DFT results

compound & symmetry & case & method & result \\
\hline
ZnAlBS$_4$ & I$\bar{4}$ & at 300 K & r²SCAN & 50% thermal conductivity accumulation frequency 48 cm^-1; 90% thermal conductivity accumulation frequency 93 cm^-1 \\
Co2CuIn2 & I4/mmm & +1.2% uniaxial strain along [100] & GGA-PBEsol & total magnetic moment per atom 0.60 μB/atom \\
KHoS$_2$(10$\bar{1}$4)/ferroelectric orthorhombic ZrO$_2$(110) interface & - & - & r2SCAN+rVV10 & ideal work of separation 1.07 J m⁻²; d$_{min}$ (film–substrate) 2.06 Å; interface dipole potential 0.12 eV \\
In2GaAlP4 & Pm & -1% uniaxial strain along [010] & r²SCAN & volume 22.9 Å³ per atom \\